## Cs2MgU2Te6 (space group C2/m)
HSE06 results
theoretical least direct gap: 1.99 eV

## Cu4ScInAl2S4Se4 (space group C2)
HSE06 results
energy of mixing from Cu2InAlS2Se2 and Cu2ScAlS2Se2 in the C2 structure: 0.298 meV/atom

## ordered MnSb0.5As0.5 (space group P-6m2)
r2SCAN results
resistivity times mean free path along worst axis: 15.3 ×10⁻¹⁶ Ω m²
spin polarisation of current: 52 %

## ordered MnCd0.5Hg0.5S1.5Se0.5 (space group Pm)
PBEsol results
remark: not the ground state
lowest optical phonon at the zone centre (negative if imaginary): 25.52 cm⁻¹

## Sr2AuBi2 (space group C2/m)
r2SCAN+rVV10 results
elastic constant (C44): 26.8 GPa
elastic constant (C55): 11.4 GPa
elastic constant (C66): 17.8 GPa
elastic constant (C15): -3.6 GPa
elastic constant (C25): -4.4 GPa
elastic constant (C35): -6.1 GPa

## LaPdGeSi (space group Cmcm)
r2SCAN results
electrons per atom (filled shells, Ge 4s): 1.4
band centre from the Fermi level (filled shells, Ge 4s): -8.64 eV
electrons per atom (filled shells, Ge 4p): 2.8
band centre from the Fermi level (filled shells, Ge 4p): -2.77 eV
electrons per atom (filled shells, Si 3p): 2.7
band centre from the Fermi level (filled shells, Si 3p): -3.43 eV

## MgCd4S5 (space group I-4), neutral Mg vacancy, Mg-rich
r2SCAN+rVV10 results
change of net moment: 0.0 μB

## BaAl4 (space group I4/mmm), under biaxial strain of +0.75% in the (001) plane
PET-OMAD-S (machine-learned potential) results
remark: without LO-TO splitting
top optical phonon: 318 cm⁻¹

## Mg4NiZn (space group I4/mcm)
r2SCAN results
remark: metallic, and in good metals electrons carry most of the heat
bulk over shear modulus: 2.62
longitudinal sound speed: 5.03 km/s
transverse sound speed: 2.53 km/s
mean sound speed: 2.84 km/s
Debye temperature: 320 K
minimum lattice thermal conductivity: 0.81 W/(m K)

## Na2Al2Se3S (space group C2)
r2SCAN+rVV10 results
field gradient Vzz (Na): 1.06 ×10²¹ V/m²
field gradient's asymmetry (Na): 0.22
quadrupole coupling size (Na): 2.65 MHz
highest NQR line (Na): 1.34 MHz
field gradient Vzz (Al): 1.29 ×10²¹ V/m²
field gradient's asymmetry (Al): 0.38

## CeCu4Al2 (space group I4/mmm)
r2SCAN results
volume: 15 Å³ per atom

## In4AlP4Bi (space group Imm2)
r2SCAN results
density of states within about 0.2 eV of the Fermi level: 0.048 states/eV per atom

## BaSrPtGa (space group R3m), at 2 GPa
PBEsol results
volume: 32 Å³ per atom

## Li2CdSn (space group F-43m), negative charge carriers (e⁻)
r2SCAN + spin-orbit coupling results
remark: The undoped crystal's own electrons and holes change the coefficient by 10 μV/K or more up to 10²⁰ per cm³ at 300 K, up to 10²⁰ at 600 K and up to 10²¹ at 900 K, and the second set's often at heavier doping and lower temperature too. Those values, of which some even have their sign reversed, hang on the overlap, and on giving electrons and holes the same relaxation time. r2SCAN can close a real gap. HSE06 gives these bands no gap
Seebeck coefficient at 300 K (doping 1e+18 per cm³): 22 μV/K
Seebeck coefficient at 300 K (doping 1e+19 per cm³): 19 μV/K
Seebeck coefficient at 300 K (doping 1e+20 per cm³): -12 μV/K
Seebeck coefficient at 300 K (doping 1e+21 per cm³): -63 μV/K

## BaTeS3 (space group Pnma), electron self-trapping
r2SCAN+rVV10 results
trapping energy: 0.16 eV
level below conduction band: 1.08 eV
distortion energy: 0.92 eV

## Y4W2Zn3C3 (space group C2/c)
r2SCAN results
energy of formation: -0.4 eV per atom